r2SCAN+rVV10 gives tetragonal NaLiMg2As2 [P4/nmm, #129] a magnetic moment of 0.00 μB/formula unit.
DFT (r2SCAN) predicts that orthorhombic CsTi6Ge2Si4Te6 [Fmmm, #69] has a total spin moment of 0.00 μB per formula unit.
PBE+D2 predicts that orthorhombic FeCoPdNi [Pmmm, #47] (remark: another spin order may be lower) has a net magnetic moment of 5.70 μB/formula unit.
DFT (r2SCAN) gives orthorhombic Mg2MnAu3Sb3 [Imm2, #44] a total spin moment of 0.00 μB per formula unit.
hybrid DFT (HSE06) predicts that tetragonal FeNiCu2 [I-4m2, #119] (remark: another spin order may be lower) has a magnetic moment of 4.06 μB/formula unit.
MN15-L gives orthorhombic MnS [Cmc21, #36] a total spin moment of 0.00 μB per formula unit.
DFT (r2SCAN) predicts that tetragonal Rh3CoAl4 [P4/mmm, #123] has a magnetic moment per formula unit of 0.51 μB.
PBE+U predicts that MgCu2-type ErAl2 (remark: other calculations of this phase find no net moment) has a net moment per formula unit of 3.24 μB.
rev-vdW-DF2 gives tetradymite-type Sb2Te2Se a magnetic moment of 0.00 μB/formula unit.
DFT (PBEsol) gives monoclinic Fe3Ni7 [C2/m, #12] a total spin moment per formula unit of 12.51 μB.
r2SCAN+U predicts that orthorhombic Ba2MnGaO5 [Imma, #74] has a total spin moment per formula unit of 4.00 μB.
WC predicts that A-type Gd2O3 (remark: other calculations of this phase find no net moment) has a magnetic moment of 14.0 μB per formula unit.
DFT (r2SCAN) gives tetragonal FeRu2 [I4/mmm, #139] a net magnetic moment of 0.00 μB/formula unit.
DFT (r2SCAN) predicts that triclinic La17Sn6WO36 [P1, #1] (remark: the magnetic order is undecided) has a total spin moment of 1.00 μB/formula unit.
DFT-LDA predicts that tetragonal Fe3Ni5 [P4/mmm, #123] (remark: another spin order may be lower) has a net magnetic moment per f.u. of 10.69 μB.
DFT (r2SCAN) predicts that zinc blende FeAs has a magnetic moment of 0.00 μB/formula unit.
DFT (r2SCAN) gives cubic Co6BSnPb [F-43m, #216] (remark: another spin order may be lower) a magnetic moment of 9.08 μB/formula unit.
SOGGA gives monoclinic NdY3S6 [P21/m, #11] (remark: other calculations of this phase find no net moment) a magnetic moment of 3.0 μB/formula unit.
DFT (r2SCAN) gives V4AlGeC2 [P-6m2] a magnetic moment of 0.00 μB/formula unit.
DFT (r2SCAN) gives orthorhombic Mg3Co2P2 [Cmcm, #63] a total spin moment of 0.00 μB per formula unit.
DFT (r2SCAN) predicts that Ni2AlSi3 [C2221] has a net magnetic moment of 0.00 μB/formula unit.
DFT (r2SCAN) gives hexagonal TiCrB [P-62m, #189] a net moment per formula unit of 1.46 μB.
r2SCAN+rVV10 predicts that Pb23CrSn8Te32 [Cm] has a net magnetic moment per f.u. of 4.04 μB.
DFT (PBE) predicts that cubic Lu2RuZn [Fm-3m, #225] has a total spin moment of 0.00 μB/formula unit.
hybrid DFT (HSE06) gives orthorhombic ScVO4 [Cmcm, #63] a magnetic moment of 0.00 μB/formula unit.
r2SCAN+rVV10 gives TiIrCoRu [F-43m] (remark: another spin order may be lower) a total magnetic moment of 4.07 μB/formula unit.
DFT (r2SCAN) gives tetragonal Ag2HgV2O7 [P-421m, #113] a magnetic moment of 0.01 μB per formula unit.
r2SCAN+rVV10 gives tetragonal Ga4GeSb2Se [I-42m, #121] a net magnetic moment of 0.00 μB per formula unit.
DFT (r2SCAN) predicts that hexagonal Am(BF4)3 [P63/m, #176] has a total magnetization of 6.00 μB per formula unit.
DFT (r2SCAN) predicts that cubic CrNi7 [Fm-3m, #225] has a total magnetic moment of 7.11 μB/formula unit.
DFT (r2SCAN) gives tetragonal Tb2ScGe2 [P4/mbm, #127] (remark: 4f moments left out) a total spin moment per formula unit of 0.54 μB.
DFT (r2SCAN) predicts that tetragonal Sr2FeOsO6 [I4/mmm, #139] has a net magnetic moment of 0.00 μB/formula unit.